DFT results

1. BiK3As6Se12 [P-3]: r2SCAN+rVV10 unit cell volume 628.1 Å³, number of atoms in the cell 22
2. scandium metaphosphate [Cc]: r2SCAN meta-GGA unit cell volume 2065 Å³, number of atoms in the cell 156, volume per atom 13.24 Å³
3. Li5PS4Cl2 [Amm2]: PET-OMAD-S (machine-learned potential) unit cell volume 433.4 Å³, number of formula units Z 2
4. intermetallic Hf3Co4Zn [R-3m]: MACE-MPA-0 (machine-learned potential) unit cell volume (hexagonal axes) 349.7 Å³, number of atoms in the cell 24